DFT results

According to TASK, VAl8 in I4/mmm (remark: other calculations of this phase find no net moment) has a magnetic moment of 2.55 μB per formula unit.

At the HSE06 level, Eu4Sb2O in I4/mmm shows a total magnetic moment per formula unit of 28.0 μB.

According to HSEsol, V2MoSe4Te2 in P-6m2 (remark: another spin order may be lower) has a magnetic moment of 2.11 μB per formula unit.

According to AM05, IrFe5Si2 in P-4m2 has a net magnetic moment per f.u. of 9.47 μ_B.

According to r2SCANh, Cu16HoBa7O16 in I-42m (remark: 4f moments left out) has a net magnetic moment of 0.00 μB per formula unit.

According to PBE, Mn3S2Se in I-4m2 (remark: not the ground state) has a magnetic moment per formula unit of 14.88 μB.

According to r2SCAN+rVV10, Au7Pd5 in C2/m has a magnetic moment of 0.00 μB/formula unit.

At the r2SCAN+rVV10 level, Ag2CsPS4 in Ama2 shows a total spin moment of 0.00 μB per formula unit.

According to PBE+U, EuGaSn in Cmcm has a magnetic moment of 0.00 μB per formula unit.

According to r2SCAN, GaIr2Ni5 in Fmmm has a magnetic moment of 4.30 μB/formula unit.

At the r2SCAN level, η-Fe3Nb3N in Fd-3m shows a total spin moment of 7.0 μB per formula unit.

According to r2SCAN, Ce2PtGa in Amm2 has a magnetic moment of 0.00 μB/formula unit.

At the SCAN+rVV10 level, Ir3Fe in Cmcm shows a total magnetic moment of 0.00 μB per formula unit.

According to r2SCAN+rVV10, ilmenite-type TiNiO3 has a total spin moment of 0.00 μB per formula unit.

According to r2SCAN, SnZrBa3O6 in R-3c has a net magnetic moment of 0.00 μB/formula unit.

At the OFR2 level, AgNi3Co4 in P2/m (remark: another spin order may be lower) shows a net magnetic moment of 8.86 μB per formula unit.

According to PBE, NiSbP in P213 has a total magnetic moment of 0.00 μB/formula unit.

According to r2SCAN, SnCoRu2 in Fm-3m has a magnetic moment of 3.98 μB per formula unit.

According to r2SCAN, Zn4Mo4O17 in Cm has a total spin moment of 0.00 μB per formula unit.

According to HSE06, Sn4TiO10 in P-1 has a magnetic moment of 0.00 μB per formula unit.

According to r2SCAN+rVV10, CdCuLiSiSe2S2 in Pc has a net magnetic moment per f.u. of 0.00 μ_B.

At the HSE06 level, CeZnIn in P63/mmc (remark: other calculations of this phase find no net moment) shows a net magnetic moment of 1.48 μB/formula unit.

According to r2SCAN, BaGe2NbN5 in P212121 has a net magnetic moment of 0.00 μB per formula unit.

According to HISS, NiCo2SrF8 in P2/m (remark: not the ground state) has a magnetic moment of 8.00 μB/formula unit.